SevenNet-0 (machine-learned potential) run on RbNaZnS2 [C2/c] (remark: without LO-TO splitting) finished: top optical phonon = 287 cm-1
r2SCAN meta-GGA run on ordered KLi₂Sb₀.₅As₀.₅ [Pmm2] finished: electrons per atom (filled shells, As 4s) = 1.7, band centre from the valence band top (filled shells, As 4s) = -9.48 eV, electrons per atom (filled shells, As 4p) = 4.9, band centre from the valence band top (filled shells, As 4p) = -1.35 eV